Simulation summary

[r2SCAN+D3(BJ)] α-SnO in P4/nmm, No. 129: conventional cell volume (Z = 2) = 68.90 Å³
[BEEF-vdW] Sc12Ir2Te3Se in P-6: unit cell volume = 393.3 Å³, number of atoms in the cell = 18
[PBEsol] tetragonal WVCN in I-4m2, No. 119: unit cell volume (16 atoms) = 150.7 Å³
[r2SCAN+D3(BJ)-ATM] trigonal Be2CdZnS4 in P3m1, No. 156: unit-cell volume = 144.1 Å³, number of formula units Z = 1
[HSE06+D3] trigonal Bi3TeBr7 in P3, No. 143: unit cell volume = 1124 Å³, number of formula units Z = 3, volume per atom = 34.05 Å³
[PET-MAD-S 1.6 (machine-learned potential)] monoclinic Sn3Ge4Te7 in C2/m, No. 12: unit cell volume (28 atoms) = 816.9 Å³
[r2SCAN+rVV10] trigonal Li2InGa2Ge2As in P3m1, No. 156: unit cell volume (8 atoms) = 160.2 Å³
[r2SCAN+rVV10] rhombohedral CuSiB6 in R-3m, No. 166: volume of the conventional unit cell (hexagonal axes) = 425.3 Å³, number of atoms in the cell = 48
[r2SCAN+rVV10] rhombohedral BiPuCl6 in R-3, No. 148: cell volume (hexagonal axes) = 696.2 Å³, number of formula units Z = 3
[PBEsol] hexagonal Cu2GaFeO4 in P-6m2, No. 187 (remark: doubtful): cell volume (16 atoms) = 164.8 Å³, volume per atom = 10.30 Å³
[r2SCAN+rVV10] Ge3As2P in C2/m: conventional cell volume (24 atoms) = 547.9 Å³
[AM05] orthorhombic Sn2Ge3C in Imm2, No. 44: volume of the conventional unit cell = 265.7 Å³, number of formula units Z = 2, volume per atom = 22.14 Å³
[rev-vdW-DF2] orthorhombic GeTe: cell volume (8 atoms) = 216.2 Å³
[rVV10] hexagonal CoSn in P63/mmc, No. 194: unit cell volume = 70.40 Å³, number of atoms in the cell = 4
[r2SCAN+D4] diamond (C): unit-cell volume = 44.91 Å³, number of atoms in the cell = 8
[r2SCAN] Nb2CSb MAX phase in P63/mmc: unit cell volume = 127.7 Å³, number of formula units Z = 2
[r2SCAN] monoclinic Ni3AlAg2Cu9 in Cm, No. 8 (remark: doubtful): unit-cell volume (30 atoms) = 366.9 Å³
[PBEsol] trigonal Li2AgAl3Te6 in P31m, No. 157: volume of the conventional unit cell = 313.3 Å³, number of atoms in the cell = 12
[PBE+D3(BJ)] monoclinic NbMoS2Se2 in Cm, No. 8: cell volume V = 226.1 Å³, number of atoms in the cell = 12
[PET-OMat-S (machine-learned potential)] tetragonal Co4PdPt4Ni4 in I4/m, No. 87: volume of the unit cell (26 atoms) = 333.5 Å³
[rev-vdW-DF2] V2GeN in P63/mmc: volume of the conventional unit cell (Z = 2) = 92.84 Å³
[rev-vdW-DF2] zircon GdVO4: unit cell volume = 331.7 Å³, number of atoms in the cell = 24, volume per atom = 13.82 Å³
[r2SCAN] CrAl3 in Pm-3m: volume of the conventional unit cell = 59.08 Å³, number of atoms in the cell = 4
[HISS] cubic Fe3PdC in Pm-3m, No. 221: unit cell volume = 60.51 Å³, number of formula units Z = 1